Computed values

According to r2SCAN0, FeAl2O4 [Fd-3m] has a spin contribution to the Fe magnetic moment of 3.34 μ_B.